Calculated properties

| Crystal | Space group | System | Theory | Remark | Result |
|---|---|---|---|---|---|
| CsBiSnTe3 | P2_1/m | - | r²SCAN+rVV10 | - | average volume of cesium atoms by Bader partitioning 39.9 Å³; average volume of bismuth atoms by Bader partitioning 26.0 Å³; average volume of tin atoms by Bader partitioning 27.6 Å³; average volume of tellurium atoms by Bader partitioning 47.4 Å³ |
| In4As3Se | I-42m | dilute Ba impurity | r²SCAN+rVV10 | it replaces In; with a chemical potential of -0.58 eV for the replaced atom | enthalpy of dissolution of the solute from its elemental form -2.52 eV |
| Nb3P2 | P4/mbm | - | PBEsol+DMFT | - | largest long-lived d-shell local moment in the paramagnetic state 0.100 μ_B; maximum equal-time d-shell moment 1.720 μ_B; quasiparticle mass enhancement factor m*/mb 1.091 |
| Be2SbN3 | Cmc2_1 | - | r2SCAN meta-GGA | - | directional harmonic mean hole mass ⟨1/mh*⟩⁻¹ 0.615 m_0 |
| a-Mg56Cu23P21 | - | - | r2SCAN meta-GGA | a learned potential made the glass; the alloy has partly unmixed | mass density (ρ) 3.12 g/cm^3 |
| Ag5Cu | P4/mmm | - | r2SCAN meta-GGA | - | volume 16.3 A^3/atom |
| KVO2(IO3)2 | P21/c | - | r²SCAN+SOC | - | valence-band spin splitting 0.00 meV; linear spin-splitting coefficient for holes 0.00 eV Å; conduction-band spin splitting Δc 0.00 meV; spin-splitting strength α in the conduction band 0.00 eV Å |
| Sr2BN2F | Pnma | - | r2SCAN meta-GGA | - | per-atom electron population of the occupied B(2p) states 1.6; centroid of the occupied B 2p PDOS (E_VBM = 0) -2.91 eV; per-atom electron population of the occupied N(2p) states 4.4; centroid of the occupied N 2p PDOS (E_VBM = 0) -2.12 eV; per-atom electron population of the occupied F(2p) states 5.8; centroid of the occupied F 2p PDOS (E_VBM = 0) -5.10 eV |
| Ba3Bi2O7 | I4/mmm | - | r2SCAN meta-GGA | - | bulk elastic modulus 104 GPa |
| SrNi5Sb2 | Immm | - | r2SCAN meta-GGA | - | density of states at the Fermi energy 0.88 per eV per atom |
| zircon-type ScAsO4 | I4_1/amd | hydrogen at an interstitial site (H_i), at the defect's most favorable μ limit | r²SCAN with HSE06 band edges | further charges may be stable | formation energy E_f of the defect with charge +1 for a Fermi level at the top of the valence band -2.18 eV; formation energy E_f of the defect with charge 0 for a Fermi level at the top of the valence band 2.18 eV; formation energy E_f of the defect with charge -1 for a Fermi level at the top of the valence band 6.50 eV |
| SrGaO2Cl | C2/m | - | r2SCAN meta-GGA | - | calculated minimum direct energy gap 4.52 eV |